crystal, space group, system, functional, remark, result
ZrNb4, I4/mmm, -, r2SCAN, -, crystal density 8.10 g/cc; cohesive energy 6.22 eV atom⁻¹; density of states at the Fermi energy 1.559 per eV per atom
H4SnN2F2, C2/m, "atomically thin sheet, 1 layer", r²SCAN+D3(BJ), -, cleaving energy 0.52 J/m2
NaBiTi2O6 (NBT), P4mm, -, r²SCAN+rVV10, -, atomic volume 11.6 Å3/atom
Na3As (sodium arsenide), P6_3/mmc, "neutral hydrogen in an interstitial position (H_i), 24-atom cell", optB88-vdW, "doubtful: the moment doesn't fit the electron count, so bands are partly filled on this k-mesh", total spin magnetic moment of the cell 0.535 μ_B; highest spin moment of any atom 0.083 μ_B